{"formula": "CoPt2", "sg": "No. 71", "xc": "r2SCAN", "principal component of the electric field gradient at the cobalt site [×10²¹ V/m²]": -3.75, "EFG asymmetry parameter η at the Co site": 0.80, "absolute value of eQV_zz/h at the cobalt nucleus [MHz]": 38.1, "maximum cobalt nuclear quadrupole resonance (NQR) frequency [MHz]": 7.60}